Q: What does r²SCAN give for triclinic Na$_{3}$Ga(PO$_{4}$)$_{2}$ in P$\bar{1}$, no. 2?
A: The electron effective mass m$_{e}$* at 12° to [111] is 0.50 m0, the electron effective mass m$_{e}$* at 20° to [10$\bar{1}$] is 0.53 m0 and the electron effective mass m$_{e}$* at 5° to [1$\bar{1}$0] is 0.54 m0.

Q: What does r2SCAN+rVV10 give for rhombohedral Tl$_{3}$Sm$_{3}$HfS$_{8}$ in R$\bar{3}$m, no. 166?
A: The effective mass of conduction electrons within the a–b plane is 0.43 m0 and the electron effective mass along c is 3.6 m0.

Q: What does r2SCAN+U give for rhombohedral CaLa$_{2}$VO$_{6}$ in R$\bar{3}$, no. 148?
A: The effective mass of conduction electrons within the a–b plane is 9.1 m0 and the electron effective mass along c is 4.8 m0.

Task: estimate the r²SCAN result for trigonal NaOsTeO$_{6}$ in P312, no. 149.
Answer: effective mass of conduction electrons within the a–b plane 1.2 m0

Task: estimate the r2SCAN+rVV10 result for Li2PuCl8 in C2/m.
Answer: m$_{e}$* at 11° from the ab-plane normal 8.2 m0

Q: What does r²SCAN give for monoclinic LiNb$_{3}$O$_{8}$ in C2/c, no. 15?
A: The CB effective mass m$_{e}$* at 9° from the a* direction is 1.0 m0, the b-axis electron effective mass is 2.2 m0 and the m$_{e}$* at 9° from c is 2.4 m0.

Q: What does r2SCAN+rVV10 give for trigonal RbLiZrBr$_{6}$ in P$\bar{3}$1c, no. 163?
A: The effective mass of conduction electrons within the a–b plane is 9.5 m0 and the electron effective mass along c is 10 m0.

Task: estimate the r2SCAN+rVV10 result for C8H7CoNO5 in P-1.
Answer: m$_{e}$* at 10° from c 32 m0

Task: estimate the r²SCAN result for ZrO(SO4) in C2/c.
Answer: m$_{e}$*[100] 1.0 m0 and b-axis electron effective mass 36 m0

Q: What does r2SCAN+U give for orthorhombic Ba$_{4}$FeTa$_{10}$O$_{30}$ in Imm2, no. 44?
A: The m$_{e}$*[100] is 0.38 m0 and the b-axis electron effective mass is 0.46 m0.

Task: estimate the r2SCAN+rVV10 result for tetragonal AgScTe$_{2}$ in P$\bar{4}$m2, no. 115.
Answer: effective mass of conduction electrons within the a–b plane 1.5 m0 and electron effective mass along c 0.95 m0

Q: What does r²SCAN give for K2SbCl3F2 in P212121?
A: The electron effective mass along c is 1.5 m0, the b-axis electron effective mass is 3.4 m0 and the m$_{e}$*[100] is 13 m0.

Task: estimate the r²SCAN result for orthorhombic Ag$_{2}$PdCl$_{2}$F$_{2}$ in Cmce, no. 64.
Answer: m$_{e}$*[100] 0.91 m0, electron effective mass along c 3.8 m0 and b-axis electron effective mass 10 m0

Task: estimate the r²SCAN result for monoclinic Na$_{2}$Ca$_{3}$PuS$_{6}$ in C2/m, no. 12.
Answer: m$_{e}$* at 9° from the ab-plane normal 3.7 m0, b-axis electron effective mass 23 m0 and electron m* at 9° relative to the a axis 25 m0

Q: What does r²SCAN give for tetragonal Sr$_{2}$Ag$_{2}$NiO$_{2}$Se$_{2}$ in I4/mmm, no. 139?
A: The effective mass of conduction electrons within the a–b plane is 0.73 m0 and the electron effective mass along c is 0.27 m0.

Task: estimate the r2SCAN+rVV10 result for tetragonal FrNa$_{2}$PS$_{4}$ in I$\bar{4}$2m, no. 121.
Answer: effective mass of conduction electrons within the a–b plane 0.99 m0 and electron effective mass along c 0.56 m0

Q: What does r2SCAN+rVV10 give for La4N2Se3 in C2/m?
A: The b-axis electron effective mass is 0.37 m0, the CB effective mass m$_{e}$* at 14° from the a* direction is 0.96 m0 and the m$_{e}$* at 14° from c is 3.1 m0.

Task: estimate the r2SCAN+U result for triclinic La$_{5}$Mo$_{4}$O$_{16}$ in P1, no. 1.
Answer: m$_{e}$* at 16° from c 8.3 m0, electron effective mass m$_{e}$* at 22° to [1$\bar{1}$0] 21 m0 and electron effective mass m$_{e}$* at 16° to [110] 22 m0

Task: estimate the r2SCAN+U+rVV10 result for triclinic RbMnI$_{3}$ in P$\bar{1}$, no. 2.
Answer: m$_{e}$* at 20° from the ab-plane normal 16 m0, CB effective mass m$_{e}$* at 23° from the a* direction 20 m0 and electron effective mass m$_{e}$* (6° off the b-axis) 29 m0

Q: What does r2SCAN+rVV10 give for monoclinic K$_{2}$Hg$_{3}$Br$_{8}$ in C2/m, no. 12?
A: The electron effective mass m$_{e}$* at 23° to [101] is 0.41 m0, the b-axis electron effective mass is 0.61 m0 and the electron effective mass m$_{e}$* at 24° to [10$\bar{1}$] is 0.69 m0.

Q: What does r2SCAN+U give for monoclinic CaV(PO$_{4}$)$_{2}$ in C2/m, no. 12?
A: The m$_{e}$*[100] is 5.1 m0, the b-axis electron effective mass is 7.7 m0 and the electron effective mass perpendicular to the ab plane is 50 m0.

Q: What does r2SCAN+rVV10 give for tetragonal Ba$_{4}$P$_{2}$O in I4/mmm, no. 139?
A: The effective mass of conduction electrons within the a–b plane is 0.24 m0 and the electron effective mass along c is 0.83 m0.

Q: What does r²SCAN give for monoclinic K$_{3}$H$_{5}$P$_{4}$O$_{14}$ in C2/c, no. 15?
A: The CB effective mass m$_{e}$* at 8° from the a* direction is 0.50 m0, the b-axis electron effective mass is 0.53 m0 and the m$_{e}$* at 8° from c is 0.57 m0.

Task: estimate the r²SCAN result for Y(CO3)(OH) in P212121.
Answer: electron effective mass along c 3.8 m0, m$_{e}$*[100] 4.4 m0 and b-axis electron effective mass 11 m0